DFT results

At the PBEsol level, Rb2ZrCl2Br4 [C2/m] shows a unit cell volume of 568.1 Å³ and a number of formula units Z of 2.
At the AM05 level, Sc$_5$Pb$_3$ [P6$_3$/mcm, #193] shows a unit cell volume (Z = 2) of 377.9 Å³.
At the r²SCAN+rVV10 level, Ba$_4$In$_5$Bi$_6$ [Cmc2$_1$, #36] shows a unit cell volume (60 atoms) of 2189 Å³.
At the rVV10 level, C$_2$H$_6$Mg [P2$_1$/c, #14] shows a unit cell volume of 307.9 Å³ and a number of formula units Z of 4.
At the r²SCAN level, CsCeCuS$_3$ [Cmcm, #63] shows a unit cell volume of 649.7 Å³, a number of atoms in the cell of 24 and a volume per atom of 27.07 Å³.
At the r²SCAN level, In$_6$N$_5$P [P3m1, #156] shows a unit cell volume (12 atoms) of 204.2 Å³ and a volume per atom of 17.02 Å³.
At the r²SCAN level, Ni$_5$ZrO$_4$(BO$_3$)$_2$ [Pmc2$_1$, #26] shows a unit cell volume (Z = 2) of 352.8 Å³.
At the r²SCAN level, zircon-type gadolinium vanadate shows a unit cell volume (24 atoms) of 330.0 Å³.